Hf₅Al₂C₃ (R3̄m) by DFT-r2SCAN -> field gradient Vzz (Al) -5.14 ×10²¹ V/m², field gradient's asymmetry (Al) 0.00, quadrupole coupling size (Al) 18.2 MHz, highest NQR line (Al) 5.46 MHz
Y3AgCd3Ga2 (P-62m) by DFT-r2SCAN -> field gradient Vzz (Y) -4.96 ×10²¹ V/m², field gradient's asymmetry (Y) 0.29, field gradient Vzz (Ag) -0.55 ×10²¹ V/m², field gradient's asymmetry (Ag) 0.00, field gradient Vzz (Cd) 2.22 ×10²¹ V/m², field gradient's asymmetry (Cd) 0.10
NaAcOSe (P4/nmm) by DFT-r2SCAN -> field gradient Vzz (Na) -0.85 ×10²¹ V/m², field gradient's asymmetry (Na) 0.00, quadrupole coupling size (Na) 2.14 MHz, highest NQR line (Na) 1.07 MHz, field gradient Vzz (Ac) 27.7 ×10²¹ V/m², field gradient's asymmetry (Ac) 0.00
KCdZnBr₅ (C2/c) by r2SCAN+rVV10 -> field gradient Vzz (Zn) -1.12 ×10²¹ V/m², field gradient's asymmetry (Zn) 0.44, quadrupole coupling size (Zn) 3.30 MHz, highest NQR line (Zn) 0.955 MHz
Ca₃Ag₂Br₈ (C2/m) by r2SCAN+rVV10 -> field gradient Vzz (Ag) 11.4 ×10²¹ V/m², field gradient's asymmetry (Ag) 0.01
Tl2CeNp2S6 (C2/m) by r2SCAN+rVV10 -> field gradient Vzz (Tl) -6.36 ×10²¹ V/m², field gradient's asymmetry (Tl) 0.07
Tl₃Bi₃PaS₈ (R3̄m) by r2SCAN+rVV10 -> field gradient Vzz (Tl) -6.98 ×10²¹ V/m², field gradient's asymmetry (Tl) 0.62, field gradient Vzz (Bi) -8.04 ×10²¹ V/m², field gradient's asymmetry (Bi) 0.73, quadrupole coupling size (Bi) 82.0 MHz, highest NQR line (Bi) 13.1 MHz
BaIr₂P₂ (I4/mmm) by DFT-r2SCAN -> field gradient Vzz (Ba) -8.01 ×10²¹ V/m², field gradient's asymmetry (Ba) 0.00, quadrupole coupling size (Ba) 45.7 MHz, highest NQR line (Ba) 22.9 MHz, field gradient Vzz (P) -3.51 ×10²¹ V/m², field gradient's asymmetry (P) 0.00
AgNiPd₂O₆ (C2/m) by r2SCAN+U -> field gradient Vzz (Ag) -6.35 ×10²¹ V/m², field gradient's asymmetry (Ag) 0.43, field gradient Vzz (Ni) -3.20 ×10²¹ V/m², field gradient's asymmetry (Ni) 0.31, quadrupole coupling size (Ni) 12.5 MHz, highest NQR line (Ni) 6.37 MHz
Tl₂Hg₂PtBr₈ (C2/m) by r2SCAN+rVV10 -> field gradient Vzz (Tl) -4.35 ×10²¹ V/m², field gradient's asymmetry (Tl) 0.33
MoRhPd₂ (P4mm) by DFT-r2SCAN -> field gradient Vzz (Mo) 0.94 ×10²¹ V/m², field gradient's asymmetry (Mo) 0.00, quadrupole coupling size (Mo) 0.502 MHz, highest NQR line (Mo) 0.151 MHz, field gradient Vzz (Rh) 3.97 ×10²¹ V/m², field gradient's asymmetry (Rh) 0.00
K₂TlCaCl₆ (P2₁/c) by r2SCAN+rVV10 -> field gradient Vzz (Ca) 0.39 ×10²¹ V/m², field gradient's asymmetry (Ca) 0.22, quadrupole coupling size (Ca) 0.380 MHz, highest NQR line (Ca) 0.081 MHz
Sr₂PdZn₃Sn₄ (P4̄m2) by DFT-r2SCAN -> field gradient Vzz (Sr) -1.58 ×10²¹ V/m², field gradient's asymmetry (Sr) 0.53, quadrupole coupling size (Sr) 11.7 MHz, highest NQR line (Sr) 1.90 MHz, field gradient Vzz (Pd) -0.89 ×10²¹ V/m², field gradient's asymmetry (Pd) 0.00
La₈Sb₃PTe₄ (R3̄m) by r2SCAN+rVV10 -> field gradient Vzz (Sb) 1.42 ×10²¹ V/m², field gradient's asymmetry (Sb) 0.28, quadrupole coupling size (Sb) 18.6 MHz, highest NQR line (Sb) 5.51 MHz, field gradient Vzz (P) 0.41 ×10²¹ V/m², field gradient's asymmetry (P) 0.00
Cs₂RbCa₂Cl₇ (I4/mmm) by r2SCAN+rVV10 -> field gradient Vzz (Cs) -2.88 ×10²¹ V/m², field gradient's asymmetry (Cs) 0.00, quadrupole coupling size (Cs) 0.239 MHz, highest NQR line (Cs) 0.051 MHz, field gradient Vzz (Rb) 0.47 ×10²¹ V/m², field gradient's asymmetry (Rb) 0.00
Rb₂Mg(SeO₃)₂ (R3̄m) by DFT-r2SCAN -> field gradient Vzz (Rb) -3.47 ×10²¹ V/m², field gradient's asymmetry (Rb) 0.00, quadrupole coupling size (Rb) 11.2 MHz, highest NQR line (Rb) 5.59 MHz, field gradient Vzz (Mg) -0.176 ×10²¹ V/m², field gradient's asymmetry (Mg) 0.00